Simulation summary

| Formula | Theory | Remark | Thickness increment Δt [Å] | Energy relative to the crystalline oxide, normalised per cation [eV] |
|---|---|---|---|---|
| a-SiO₂/predominantly crystalline HfO₂ with an oxide dipole layer of La | r²SCAN | a learned potential made the glass | 2.960 | -0.531 |